r2SCAN+U gives Fr<sub>3</sub>TiF<sub>6</sub> (francium titanium fluoride) (Immm, #71) a magnitude of the spin contribution to the titanium magnetic moment in the presence of SOC of 0.72 μB and a net μ<sub>spin</sub> (SOC) of 1.00 μB per formula unit. r2SCAN+rVV10 predicts that Rb2MgU2S6 (C2/m) has a magnitude of the spin contribution to the uranium magnetic moment in the presence of SOC of 1.78 μB and a net μ<sub>spin</sub> (SOC) of 3.77 μB per formula unit. r2SCAN meta-GGA predicts that PdRhIrO6 (P-31c) has a magnitude of the spin contribution to the palladium magnetic moment in the presence of SOC of 0.21 μB, a magnitude of the spin contribution to the rhodium magnetic moment in the presence of SOC of 0.34 μB, a magnitude of the spin contribution to the iridium magnetic moment in the presence of SOC of 0.55 μB, a magnitude of the spin contribution to the oxygen magnetic moment in the presence of SOC of 0.14 μB and a net μ<sub>spin</sub> (SOC) of 1.83 μB per formula unit. r2SCAN meta-GGA predicts that CaEuAuN (calcium europium gold nitride) (Cmcm, #63) has a magnitude of the spin contribution to the europium magnetic moment in the presence of SOC of 6.47 μB and a net μ<sub>spin</sub> (SOC) of 6.87 μB per formula unit.